With DFT-PBE, we obtain for CrNb₂N₃ (space group P6̄m2, No. 187) (remark: another spin order may be lower) a magnetic moment of 1.34 μB per formula unit.